Computed values

Crystal & Symmetry & Functional & Remark & Total spin moment [μB per formula unit] \\
\hline
Zn$_{2}$VGe$_{2}$ & Imm2, no. 44 & WC & another spin order may be lower & 1.68 \\